- RbAcSiS4 in P21/m: r2SCAN+rVV10 Bader volume averaged over Rb sites 28.3 Å3, Bader volume averaged over Ac sites 24.1 Å3, Bader volume averaged over Si sites 5.5 Å3, Bader volume averaged over S sites 33.4 Å3
- ordered Cd₀.₂Zn₀.₈Te in P3m1, No. 156: r2SCAN+rVV10 Bader volume averaged over Cd sites 23.4 Å3, Bader volume averaged over Zn sites 17.0 Å3, Bader volume averaged over Te sites 40.4 Å3
- cubic Laves phase PrNi₂: DFT-r2SCAN Bader volume averaged over Pr sites 18.6 Å3, Bader volume averaged over Ni sites 15.0 Å3
- Pd4PtSb2 in P4/mmm: DFT-r2SCAN Bader volume averaged over Pd sites 17.2 Å3, Bader volume averaged over Pt sites 18.4 Å3, Bader volume averaged over Sb sites 17.9 Å3
- V₆CrRu in Pm3̄, No. 200: DFT-r2SCAN Bader volume averaged over V sites 11.6 Å3, Bader volume averaged over Cr sites 15.5 Å3, Bader volume averaged over Ru sites 20.7 Å3
- Mg₇Ag₅In in Imm2, No. 44: DFT-r2SCAN Bader volume averaged over Mg sites 8.8 Å3, Bader volume averaged over Ag sites 32.8 Å3, Bader volume averaged over In sites 34.9 Å3
- ScMn6AlGe5 in P-6m2: DFT-r2SCAN Bader volume averaged over Sc sites 11.2 Å3, Bader volume averaged over Mn sites 12.6 Å3, Bader volume averaged over Al sites 10.6 Å3, Bader volume averaged over Ge sites 18.6 Å3
- NbRh₅Zn₂ in I4/mmm, No. 139: DFT-r2SCAN Bader volume averaged over Nb sites 11.9 Å3, Bader volume averaged over Rh sites 15.6 Å3, Bader volume averaged over Zn sites 10.8 Å3
- BaMnCuAs₂ in I4̄m2, No. 119: DFT-r2SCAN Bader volume averaged over Ba sites 26.9 Å3, Bader volume averaged over Mn sites 13.3 Å3, Bader volume averaged over Cu sites 14.8 Å3, Bader volume averaged over As sites 27.8 Å3
- Sr₄Nb₃MoO₁₂ in Im3̄m, No. 229: r2SCAN+U Bader volume averaged over Sr sites 16.6 Å3, Bader volume averaged over Nb sites 9.4 Å3, Bader volume averaged over Mo sites 11.3 Å3, Bader volume averaged over O sites 13.2 Å3
- Cu₂ZrTeSe₂ in C2/m, No. 12: DFT-r2SCAN Bader volume averaged over Cu sites 14.4 Å3, Bader volume averaged over Zr sites 14.1 Å3, Bader volume averaged over Te sites 36.5 Å3, Bader volume averaged over Se sites 27.8 Å3
- C₉H₁₄N₂O₆ in P2₁, No. 4: r2SCAN+rVV10 Bader volume averaged over C sites 7.8 Å3, Bader volume averaged over H sites 4.6 Å3, Bader volume averaged over O sites 16.3 Å3, Bader volume averaged over N sites 12.6 Å3
- Cs₂PbF₄ in I4/mmm, No. 139: DFT-r2SCAN Bader volume averaged over Cs sites 37.7 Å3, Bader volume averaged over Pb sites 20.5 Å3, Bader volume averaged over F sites 18.2 Å3
- YSc₂Au₄Si₄ in Immm, No. 71: DFT-r2SCAN Bader volume averaged over Y sites 15.9 Å3, Bader volume averaged over Sc sites 11.1 Å3, Bader volume averaged over Au sites 22.4 Å3, Bader volume averaged over Si sites 17.1 Å3
- MnUSe₄ in P2/m, No. 10: r2SCAN+rVV10 Bader volume averaged over Mn sites 11.6 Å3, Bader volume averaged over U sites 19.4 Å3, Bader volume averaged over Se sites 31.1 Å3
- Ni8InSn2 in Immm: DFT-r2SCAN Bader volume averaged over Ni sites 12.4 Å3, Bader volume averaged over In sites 14.2 Å3, Bader volume averaged over Sn sites 17.2 Å3